- Rb$_{3}$Tl$_{3}$Cl$_{2}$Br$_{4}$ (space group Cm, monoclinic): PBEsol unit cell volume (24 atoms) 862.9 Å³
- Zn12SeSTe10 (space group P1, no. 1): Stillinger-Weber (force field) volume of the conventional unit cell (Z = 1) 649.8 Å³, volume per atom 27.08 Å³
- Ca3Sn2Cu2As4 (space group P-3m1): r²SCAN volume of the unit cell (11 atoms) 260.8 Å³
- Ta$_{4}$W$_{5}$ (space group C2/m, monoclinic): PBEsol unit-cell volume 296.1 Å³, number of atoms in the cell 18, volume per atom 16.45 Å³
- hexagonal FeGe (space group P6/mmm, hexagonal): AM05 cell volume 82.44 Å³, number of atoms in the cell 6
- SbInS$_{3}$ (space group R3c, rhombohedral): WC volume of the conventional unit cell (hexagonal axes, 30 atoms) 732.2 Å³
- ordered In$_{0.75}$Al$_{0.25}$P (space group Amm2, orthorhombic): PBE cell volume 398.6 Å³, number of atoms in the cell 16, volume per atom 24.92 Å³
- Sn$_{2}$Zr$_{2}$SSe$_{7}$ (space group P3m1, trigonal): rev-vdW-DF2 unit cell volume (12 atoms) 305.2 Å³, volume per atom 25.43 Å³
- BaIn$_{4}$ (space group I4/mmm, tetragonal): r²SCAN+rVV10 conventional cell volume 296.8 Å³, number of formula units Z 2
- Sc$_{5}$ZrNi$_{6}$ (space group Cmmm, orthorhombic): r²SCAN unit cell volume 378.0 Å³, number of atoms in the cell 24
- Fe4DyB4 (space group P42/n, no. 86): PBE volume of the conventional unit cell (Z = 2) 183.8 Å³
- SrCaRh$_{2}$Sn$_{2}$ (space group Imma, orthorhombic): HISS cell volume 586.3 Å³, number of atoms in the cell 24
- Rh$_{2}$Ga$_{5}$ (space group C2/c, monoclinic): PET-OMAD-S (machine-learned potential) cell volume V (28 atoms) 435.5 Å³
- Ta$_{2}$AgCu$_{3}$ (space group P3m1, trigonal): SevenNet-0 (machine-learned potential) unit cell volume (Z = 1) 92.86 Å³
- Sn3CoKO8 (space group Cm, no. 8): PBE+U unit cell volume 342.7 Å³, number of formula units Z 2
- NdMn$_{4}$Si$_{2}$ (space group Cmmm, orthorhombic): r²SCAN cell volume (14 atoms) 241.6 Å³, volume per atom 17.26 Å³
- triclinic CuWO$_{4}$: PBE+D3 unit cell volume 136.0 Å³, number of atoms in the cell 12
- CaPdIn2 (space group Cmcm): r²SCAN conventional cell volume 363.8 Å³, number of formula units Z 4
- BeSiP$_{2}$ (space group Pna2$_{1}$, orthorhombic): r²SCAN volume of the unit cell (Z = 4) 267.2 Å³
- LuUC2 (space group R-3m): PBEsol unit cell volume (hexagonal axes) 176.3 Å³, number of formula units Z 3
- PbGe$_{3}$Te$_{4}$ (space group Pm$\bar{3}$m, cubic): r²SCAN unit cell volume (8 atoms) 231.8 Å³
- LaRuGe (space group P4/nmm): AM05 unit-cell volume (6 atoms) 128.6 Å³
- CdZnSSe (space group Pm, monoclinic): r²SCAN volume of the conventional unit cell (8 atoms) 191.6 Å³
- MgHfO3 (space group R3c): MACE-MPA-0 (machine-learned potential) unit cell volume (hexagonal axes, 30 atoms) 349.6 Å³